Simulation summary

At the r2SCAN level, CoNiGa3 (Imma, orthorhombic) shows a g(EF) of 0.32 per eV per atom.
According to r2SCAN, Sr6CuAu2 (Pnnm, orthorhombic) has a g(EF) of 0.58 per eV per atom.
At the r2SCAN level, ZrFe5P3 (Pnma, orthorhombic) shows a g(EF) of 0.41 per eV per atom.
At the r2SCAN level, Cr2Fe3Ge2 (R3m, rhombohedral) shows a g(EF) of 0.32 per eV per atom.
According to r2SCAN, ZrZn2In (P4/mmm, tetragonal) has a g(EF) of 0.33 per eV per atom.
At the r2SCAN level, YMn2Ga2C (P4/mmm) shows a g(EF) of 0.33 per eV per atom.
According to r2SCAN, TiNb5 (Cmmm, orthorhombic) has a g(EF) of 1.47 per eV per atom.
At the r2SCAN level, LaHf2Ir2 (I4/mmm, tetragonal) shows a g(EF) of 0.84 per eV per atom.
At the r2SCAN level, Ag4Au3In (C2/m, monoclinic) shows a g(EF) of 0.27 per eV per atom.
According to r2SCAN+U, Li3Fe2Cl8 (C2/m) has a g(EF) of 0.51 per eV per atom.
At the r2SCAN level, CaNi3Al2 (P6/mmm, hexagonal) shows a g(EF) of 0.29 per eV per atom.
According to r2SCAN+rVV10, Rb4Pu3SnTe8 (R-3m, rhombohedral) has a g(EF) of 0.73 per eV per atom.